First-principles data

1. BaCu2Se4Zr [I222]: r2SCAN+rVV10 hole mass (along c) 0.41 m_e, hole mass (along b) 0.46 m_e, hole mass (along a) 1.6 m_e
2. Ca2RuP4 [P21/c]: r²SCAN hole mass (at 17° from a) 0.52 m_e, hole mass (along b) 0.77 m_e, hole mass (at 17° from the normal to the ab plane) 1.2 m_e
3. LaYH2I4 [P-6m2]: r2SCAN+rVV10 hole mass (in the ab plane) 1.6 m_e, hole mass (along c) 46 m_e
4. C4H6S4 [P2_1/c]: r2SCAN+rVV10 hole mass (at 12° from the normal to the ab plane) 1.6 m_e, hole mass (at 12° from a) 4.7 m_e, hole mass (along b) 7.0 m_e
5. TlInSnBr6 [P312]: r2SCAN+rVV10 hole mass (in the ab plane) 4.1 m_e, hole mass (along c) 4.4 m_e
6. Br4NaPd [P2_1/c]: r2SCAN+rVV10 hole mass (at 2° from c) 6.0 m_e, hole mass (along b) 7.7 m_e
7. Br6MoTl [P-1]: r2SCAN+U+rVV10 hole mass (at 20° from b) 3.2 m_e, hole mass (at 4° from c) 5.4 m_e, hole mass (at 17° from the normal to the bc plane) 7.3 m_e
8. double perovskite InO6ReSr2: r²SCAN hole mass (along b) 2.5 m_e, hole mass (at 16° from the normal to the ab plane) 3.1 m_e, hole mass (at 16° from a) 3.6 m_e
9. C14H13N3O8 [P-1]: r2SCAN+rVV10 hole mass (at 27° from [110]) 3.0 m_e, hole mass (at 5° from [1−1−1]) 5.0 m_e, hole mass (at 27° from [1−11]) 14 m_e
10. C9H27Si3Sn [R32]: r2SCAN+rVV10 hole mass (in the ab plane) 4.4 m_e, hole mass (along c) 3.4 m_e
11. Li4Ba3P4 [Immm]: r²SCAN hole mass (along a) 0.31 m_e, hole mass (along b) 0.42 m_e, hole mass (along c) 8.4 m_e
12. BeLaRbSe3 [Cmcm]: r2SCAN+rVV10 hole mass (along a) 0.50 m_e, hole mass (along b) 4.9 m_e, hole mass (along c) 11 m_e